DFT results

We ran GW (G₀W₀@r2SCAN) on SrCu2(BO3)2 (space group I-42m) and found that its renormalisation factor Z at the valence-band maximum is 0.73 and its quasi-particle pole strength at the conduction band bottom is 0.69.

When the Ba-Pt-Zn compound BaPtZn₃ (space group Pm3̄m) is calculated with r²SCAN, the density of states at the Fermi level with spin-orbit coupling is 0.37 per eV per atom.

We ran PET-OMAD-S (machine-learned potential) on MgZr₃N (magnesium zirconium nitride) (space group Pmmm) (-3.6% uniaxial strain along [100], other dimensions held) and found that its lowest zone-centre optic mode frequency (negative when imaginary) is 138.5 cm^-1.

When Na₂LaBiTeS₃ (space group Pm) (+0.5% uniaxial strain along [001]) is calculated with LDA, the volume is 25.5 Å³/atom.

When CuInAlGa3O8 (space group R3m) is calculated with BEEF-vdW, the near-Fermi-level density of states (DOS, window half-width ≈ 0.4 eV) is 0.415 states/eV per atom.

When the Hf-Fe-Al compound HfFe₄Al₈ (space group I4/mmm) is calculated with r²SCAN, the number of electrons in occupied 5d states per Hf atom is 3.2, the occupied Hf 5d band center relative to the Fermi level is -2.49 eV, the number of electrons in occupied 3d states per Fe atom is 7.0, the occupied Fe 3d band center relative to the Fermi level is -2.31 eV, the number of electrons in occupied 3p states per Al atom is 2.3 and the occupied Al 3p band center relative to the Fermi level is -4.06 eV.

We ran HSE06 on substitutional Ge on the Au site (GeAu) in Au-In compound AuIn₂ (space group Fm3̄m) (1 in 8) (remark: doubtful) and found that its substitutional energy is 1.30 eV.

When substitutional S on the O site (SO) in c-In₂O₃ is calculated with r2SCAN with HSE06 band edges (remark: further charges may be stable), the E_ZPL (electron capture, initial charge +1) is 1.46 eV, the Franck–Condon shift for electron capture at charge +1 is 1.04 eV, the mean phonon energy ħω for electron capture at q = +1 is 48 meV, the lower limit of the Huang-Rhys parameter for electron capture at q = +1 is 21.6 and the classical ΔE_b for nonradiative electron capture at charge +1 is 0.04 eV.

We ran r2SCAN+U+rVV10 on HgCrCl₃ (mercury chromium chloride) (space group R3̄) and found that its Cl quadrupolar coupling magnitude is 25.5 MHz and its highest-frequency Cl NQR line is 12.9 MHz.

When UHBr₂ (space group P6₃/mmc) is calculated with r2SCAN+rVV10, the net spin moment is 0.00 Bohr magnetons per atom.

We ran MN12-L on AlN (space group Fm-3m) (+1.5% uniaxial strain along [001], other dimensions held) (remark: doubtful: the result may have an error that comes from the set-up or the analysis) and found that its conduction-band effective mass is 0.38 mₑ.

When Ta6NbAl (space group Cmmm) is calculated with r²SCAN, the ε_2 at 3 eV excluding the intraband (Drude) term is 14 and the ε_2 at 5 eV excluding the intraband (Drude) term is 13.